Calculations on the Al₀.₀₆₂₅Ga₀.₉₃₇₅As₀.₁₈₇₅Sb₀.₈₁₂₅/Al₀.₂₅Ga₀.₇₅As₀.₆₂₅Sb₀.₃₇₅ heterojunction grown on GaAs₀.₅Sb₀.₅(001) with HSE06+SOC yield an electron barrier from the first layer into the second of -0.130 eV, a hole barrier from the first layer into the second of 0.428 eV, a calculated first layer's gap of 0.697 eV and a calculated second layer's gap of 0.995 eV. Calculations on monoclinic CuPd₂Te₂ (space group C2, #5) with r2SCAN meta-GGA yield a bulk modulus of 75 GPa. With r2SCAN+SOC, we obtain for hexagonal BiSeBr (space group P6₃mc, #186) a valence spin splitting of 110 meV, a conduction spin splitting of 270 meV and a conduction spin splitting coefficient α of 2.3 eV Å. Calculations on monoclinic GaAl₃P₂Sb₂ (space group Cm, #8) (under biaxial strain of +2% in the (001) plane) with HSE06 hybrid DFT yield a calculated band gap of 0.82 eV. With HSE06 hybrid DFT, we obtain for rhombohedral Bi₄Te₃Se₃ (space group R3m, #160) a calculated least direct gap of 0.63 eV. With HSE06 hybrid DFT, we obtain for RbEu3F10 (space group Fm-3m) an electronic permittivity of 2.38, a refractive index of 1.54, a birefringence of 0.000, a reflectance below the gap of 0.046 and an electronic polarisability of 15.6 Å³ per formula unit. Calculations on tetragonal Pt₂AgAu₉ (space group P4/mmm, #123) with r2SCAN meta-GGA yield a resistivity times mean free path along worst axis of 12.2 ×10⁻¹⁶ Ω m². With HSE06+D3, we obtain for orthorhombic Ag₂SiO₃ (space group Cmc2₁, #36) a calculated least direct gap of 2.12 eV, a calculated band gap with spin-orbit coupling of 1.75 eV, a density of 6.09 g/cm³ and an energy above competing phases of 44 meV/atom. When Ag2SiO3 (orthorhombic, P212121) is measured, the density is 6070 kg/m³. With HSE06 hybrid DFT, we obtain for an In antisite on the Ag site in trigonal Ag₂InAlO₄ (space group P-3m1, #164) (remark: further charges may be stable) a transition level above valence band (+2/+1) of 0.81 eV, a transition level below conduction band (+2/+1) of 1.24 eV, a transition level above valence band (+1/0) of 1.20 eV and a transition level below conduction band (+1/0) of 0.85 eV. Calculations on tetragonal Y₅Ru₄Pt (space group P4/mmm, #123) with r2SCAN meta-GGA yield a width of hyperbolic range of 0.00 eV and a mean interband ε2 from 800 to 2500 nm of 23. With HSE06 hybrid DFT, we obtain for V2O3F (space group C2) a sizes of the largest moments within atomic spheres (V) of 1.50 μB. With r2SCAN meta-GGA, we obtain for hexagonal CaScB₄(11-20) (space group P6/mmm, #191) (4.8 Å thick film) a work function of 3.28 eV. With DFT (PBEsol), we obtain for orthorhombic K₂PdF₃Br (space group Amm2, #38) a shear modulus (Hill average) of 10.41 GPa, a Young's modulus (Hill average) of 27.05 GPa, a Poisson's ratio (Hill average) of 0.299, a longitudinal speed of sound in a polycrystal of 3.083 km/s and a transverse speed of sound in a polycrystal of 1.650 km/s. Calculations on GaF3 (space group R-3c) with r2SCAN meta-GGA yield a static dielectric constant of 6.1. With r2SCAN meta-GGA, we obtain for rhombohedral TlIO₃ (space group R3m, #160) a strongest Raman line of 747 cm-1, a strongest Raman line percent of area of 49, a strongest Raman line efficiency of 1300 ×10⁻⁹ per cm per sr, a total Raman efficiency of 2700 ×10⁻⁹ per cm per sr and a mean electronic permittivity of 4.28. With r2SCAN meta-GGA, we obtain for orthorhombic SrPdCuAl₅ (space group Imm2, #44) a nearest neighbours (Cu–Al) of 2.35 Å, a nearest neighbours (Pd–Al) of 2.40 Å and a nearest neighbours (Sr–Cu) of 3.23 Å.